When MnCoP₄ [P2/m, No. 10] (on the lattice of MnRuP4) is calculated with AM05, the electronic DOS in a window of about ±0.2 eV centered on the Fermi energy is 0.414 states/eV per atom, the spin polarisation of the electronic states near the Fermi level is -51.92 % and the largest atomic spin magnetic moment is 0.599 Bohr magnetons. We ran r2SCAN+rVV10 on GeN₂I₂ [C2/m, No. 12] and found that its theoretical smallest direct band-gap energy Eg,dir is 2.76 eV and its theoretical energy gap including spin-orbit interaction is 2.28 eV. When LiAg₂AsO₄ [I4̄, No. 82] is calculated with r2SCAN shifted to the HSE06 gap, the theoretical optical absorption onset relative to Eg is 0.39 eV, the direct absorption edge (α = 10 μm⁻¹) is 4.99 eV, the 589 nm absorption coefficient due to k-conserving transitions is 0.00 per μm and the photovoltaic efficiency limit of a 0.5 μm film from direct optical transitions is 6.9 %. When a neutral vacant Pd site (VPd) in Ba₄PtPdBr₂ [P2/m, No. 10] (32-atom cell, from the pure elements) is calculated with r2SCAN+SOC (remark: doubtful: it includes the strain energy of another functional's geometry), the E_form is 1.23 eV. We ran DFT-r2SCAN on La2Be2GeO7 [P-421m] and found that its first-order pressure coefficient of the electronic gap is 17.7 meV/GPa, its theoretical V(dE_g/dV) is -2.69 eV, its theoretical derivative of the smallest direct gap with respect to ln V is -2.69 eV and its bulk modulus (K) is 151 GPa. We ran DFT-HSE06 on K₂NaMnF₆ [I4/mmm, No. 139] and found that its theoretical bandgap is 3.53 eV. We ran r2SCAN+rVV10 on Ti₅As₂ [Pmc2₁, No. 26] and found that its maximum atomic magnetic moment μ_max is 0.40 Bohr magnetons, its μ_0M_s is 0.00 T and its absolute value of the spin polarization at EF is 0.00 %. We ran r2SCAN+U on V₂OF₅ [P1, No. 1] and found that its magnetic moment is 0.00 μB/atom.